DFT results

r2SCAN predicts that BaO₈P₂Ta [C2/m] has a formation energy of -2.8 eV per atom.
PBEsol+D3(BJ) predicts that Cs2Be2Br5Cl [Cm] (remark: doubtful: it includes the strain energy of another functional's geometry) has a formation energy of -1.7 eV per atom.
r2SCAN gives ordered Hf₀.₅Ti₀.₅Cu₂ [Cmmm] a formation energy of -0.1 eV per atom.
r2SCAN gives Cu₄Ge₄Zr₃ [Immm] a formation energy of -0.5 eV per atom.
r2SCAN gives BaCaMgSn₂ [I-4m2] a formation energy of -0.6 eV per atom.
r2SCAN gives Mg14VZn [P-6m2] a formation energy of 0.0 eV per atom.
rVV10 predicts that HfPbSe₃Te [P3m1] has a formation energy of -0.5 eV per atom.
r2SCAN gives HfIr₆Sc [P4/mmm] a formation energy of -0.7 eV per atom.